[DFT-r2SCAN] CaSnGe (space group Cmcm): absorption cross section per unit volume of a small sphere in water from 400 to 700 nm = 21 μm²/μm³, absorption cross section per unit volume of a small sphere in water from 700 to 1350 nm = 5.3 μm²/μm³